Computed values

Ga5AlP4Sb2 (#156) was studied in PBEsol, where its cell volume (12 atoms) equals 273.5 Å³.

Sn2ZnSSe2 (P3m1) was studied in PET-MAD-S 1.6 (machine-learned potential), where its cell volume (Z = 2) equals 371.1 Å³.

Hf3O4H4 (#12) was studied in r²SCAN, where its cell volume (22 atoms) equals 191.8 Å³.

inverse Heusler Fe2CoSi (#216) was studied in HSE06+D3, where its cell volume V equals 170.6 Å³, its number of formula units Z equals 4 and its volume per atom equals 10.66 Å³.

Within HISS, PbGe3Se2Te2 (#42) is found to have a volume of the unit cell of 905.3 Å³ and a number of formula units Z of 4.

Within r²SCAN, ScGaSiO5 (#99) is found to have a unit cell volume of 89.92 Å³, a number of formula units Z of 1 and a volume per atom of 11.24 Å³.

Within HSE06, MnFeIr4Ga8 (C2/m) is found to have a volume of the unit cell of 425.1 Å³ and a number of atoms in the cell of 28.

Al3Mo8N16 (aluminum molybdenum nitride) (#10) was studied in r²SCAN, where its volume of the conventional unit cell equals 289.7 Å³ and its number of atoms in the cell equals 27.

Ca2MgWO6 (calcium magnesium tungsten oxide) (#14) was studied in r²SCAN, where its unit cell volume equals 232.3 Å³, its number of formula units Z equals 2 and its volume per atom equals 11.61 Å³.

TiCuGeAs (P4/nmm) was studied in r²SCAN+rVV10, where its unit cell volume (8 atoms) equals 119.9 Å³.

Bi2O2Se (#139) was studied in PBE, where its unit cell volume equals 194.6 Å³ and its number of formula units Z equals 2.

CsAuH2 (R-3m) was studied in HSE06, where its conventional cell volume (hexagonal axes, 12 atoms) equals 363.2 Å³.

Within PW91, AuCu2AsS4 (#111) is found to have a unit cell volume (8 atoms) of 164.0 Å³ and a volume per atom of 20.50 Å³.

Within PBEsol, PbSi5Ge6 (Cm) is found to have a unit-cell volume of 546.8 Å³ and a number of formula units Z of 2.

Within r²SCAN, HfSnTiN3 (hafnium tin titanium nitride) (#107) is found to have a unit cell volume (Z = 2) of 140.5 Å³.

the Pd-Bi compound PdBi (#51) was studied in rev-vdW-DF2, where its volume of the unit cell (8 atoms) equals 182.3 Å³ and its volume per atom equals 22.78 Å³.

Within r²SCAN, PbHfO3 (lead hafnium oxide) (#160) is found to have a cell volume V (hexagonal axes, 15 atoms) of 213.4 Å³.

Within r²SCAN, Na2TaWO6 (sodium tantalum tungsten oxide) (#139) is found to have a unit cell volume (40 atoms) of 478.4 Å³.

Within PBEsol, Sc6O5 (scandium oxide) (#12) is found to have a cell volume V of 260.1 Å³ and a number of formula units Z of 2.

Pb2TiSnO6 (lead titanium tin oxide) (#139) was studied in PBE, where its unit cell volume equals 265.2 Å³ and its number of formula units Z equals 2.

Within r²SCAN, CaCu3Ni4O12 (Im-3) is found to have a cell volume (40 atoms) of 361.6 Å³.

Within PBE, the Ho-Hg compound Ho3Hg (#62) is found to have a volume of the conventional unit cell (Z = 4) of 463.8 Å³.

Within PBE, fergusonite SmNbO4 is found to have a unit cell volume (24 atoms) of 319.7 Å³.

Within PBE, LaNdCuO4 (lanthanum neodymium copper oxide) (#107) is found to have a cell volume V (14 atoms) of 194.9 Å³.